| Formula | Symmetry | Theory | Remark | Net moment [μB/formula unit] |
|---|---|---|---|---|
| intermetallic MnPdAu2 | P4/mmm | r2SCAN | - | 4.45 |
| CaCu | Cmcm | r2SCAN | - | 0.00 |
| SSe7Sn3V | Cm | rVV10 | another spin order may be lower | 0.68 |
| iron nickel arsenide (Fe2NiAs) | I4/mmm | r2SCAN | another spin order may be lower | 5.95 |
| PtGeAs | P213 | r2SCAN | - | 0.00 |
| NiAg | P4/mmm | LDA | - | 0.18 |
| lanthanum copper rhodium oxide (LaCu3Rh4O12) | Im-3 | r2SCAN+U | - | 6.0 |
| intermetallic Sc2ZnAl3 | R-3m | r2SCAN | - | 0.42 |